Calculated properties

Calculations on MnFeB [Pmma, no. 51] with r2SCAN meta-GGA yield a convex hull distance ΔE_hull of 80 meV atom⁻¹, a cohesion energy of 4.93 eV/atom, a density of states at the Fermi energy of 0.58 per eV per atom, a band value of the electronic specific heat coefficient of 4.11 mJ/(mol K²) and a theoretical density of 7.02 g/cm3.

Calculations on SrMg₄Au [Pmma, no. 51] with r2SCAN meta-GGA yield a convex hull distance ΔE_hull of 11 meV atom⁻¹, a cohesion energy of 2.35 eV/atom, a density of states at the Fermi energy of 0.44 per eV per atom, a band value of the electronic specific heat coefficient of 6.30 mJ/(mol K²), a theoretical density of 4.14 g/cm3 and a formation energy with SOC of -0.347 eV/atom.

Calculations on TaCo3In2 [P4/mmm] with r2SCAN meta-GGA yield a convex hull distance ΔE_hull of 89 meV atom⁻¹, a cohesion energy of 4.50 eV/atom, a density of states at the Fermi energy of 0.33 per eV per atom, a band value of the electronic specific heat coefficient of 4.68 mJ/(mol K²), a theoretical density of 10.92 g/cm3 and a formation energy with SOC of -0.013 eV/atom.

With r2SCAN meta-GGA, we obtain for LaPd₂Al₉ [I4₁/amd, no. 141] a convex hull distance ΔE_hull of 41 meV atom⁻¹, a cohesion energy of 4.20 eV/atom, a density of states at the Fermi energy of 0.37 per eV per atom, a band value of the electronic specific heat coefficient of 10.3 mJ/(mol K²) and a theoretical density of 4.79 g/cm3.

With r2SCAN meta-GGA, we obtain for Mg2Rh5AlSi2 [P4/mbm] a convex hull distance ΔE_hull of 46 meV atom⁻¹, a cohesion energy of 5.18 eV/atom, a density of states at the Fermi energy of 0.24 per eV per atom, a band value of the electronic specific heat coefficient of 5.8 mJ/(mol K²) and a theoretical density of 7.40 g/cm3.

Calculations on Sc₃Pt₂Zn [P-3m1, no. 164] with r2SCAN meta-GGA yield a convex hull distance ΔE_hull of 0.0 meV atom⁻¹, a cohesion energy of 5.20 eV/atom, a density of states at the Fermi energy of 0.57 per eV per atom, a band value of the electronic specific heat coefficient of 7.98 mJ/(mol K²), a theoretical density of 9.10 g/cm3 and a formation energy with SOC of -1.031 eV/atom.

With r2SCAN+U, we obtain for Cu₃ZnF₇ [R3m, no. 160] a convex hull distance ΔE_hull of 172 meV atom⁻¹, a density of states at the Fermi energy of 0.34 per eV per atom, a band value of the electronic specific heat coefficient of 8.8 mJ/(mol K²) and a theoretical density of 4.22 g/cm3.

With r2SCAN meta-GGA, we obtain for Ba₂Cu₅Ga₄ [Fmmm, no. 69] a convex hull distance ΔE_hull of 96 meV atom⁻¹, a cohesion energy of 3.39 eV/atom, a density of states at the Fermi energy of 0.41 per eV per atom, a band value of the electronic specific heat coefficient of 10.7 mJ/(mol K²) and a theoretical density of 6.59 g/cm3.

With r2SCAN meta-GGA, we obtain for Ca₂Pd₄As₃ [I-4m2, no. 119] a convex hull distance ΔE_hull of 9 meV atom⁻¹, a cohesion energy of 4.10 eV/atom, a density of states at the Fermi energy of 0.37 per eV per atom, a band value of the electronic specific heat coefficient of 7.83 mJ/(mol K²) and a theoretical density of 6.83 g/cm3.

Calculations on MgPd₃Ga₂ [P4/mmm, no. 123] with r2SCAN meta-GGA yield a convex hull distance ΔE_hull of 47 meV atom⁻¹, a cohesion energy of 3.93 eV/atom, a density of states at the Fermi energy of 0.35 per eV per atom, a band value of the electronic specific heat coefficient of 4.92 mJ/(mol K²) and a theoretical density of 8.93 g/cm3.

With r2SCAN+rVV10, we obtain for Na₂PdCl₅ [Cmcm, no. 63] a convex hull distance ΔE_hull of 40 meV atom⁻¹, a cohesion energy of 3.03 eV/atom, a density of states at the Fermi energy of 0.08 per eV per atom, a band value of the electronic specific heat coefficient of 1.44 mJ/(mol K²) and a theoretical density of 2.74 g/cm3.

With r2SCAN meta-GGA, we obtain for Ta₃Ru₄ [Pnma, no. 62] a convex hull distance ΔE_hull of 10 meV atom⁻¹, a cohesion energy of 7.41 eV/atom, a density of states at the Fermi energy of 0.53 per eV per atom, a band value of the electronic specific heat coefficient of 8.68 mJ/(mol K²), a theoretical density of 14.48 g/cm3 and a formation energy with SOC of -0.412 eV/atom.